First-principles data

With r2SCAN+rVV10, we obtain for rhombohedral ordered Sn0.5Ge0.5Te (R3m) a vibrational free energy (50 K) of 16 meV/atom, a vibrational free energy (100 K) of 8 meV/atom, a vibrational free energy (200 K) of -24 meV/atom, a vibrational free energy (298 K) of -67 meV/atom, a vibrational free energy (600 K) of -245 meV/atom and a vibrational free energy (1000 K) of -541 meV/atom.
Calculations on rhombohedral Pr1 S2 Tl1 (R-3m) (cell parameters taken from KPrS2) with TM yield a spin polarisation near the Fermi level of 100 % and a largest spin moment on one atom of 1.918 μB.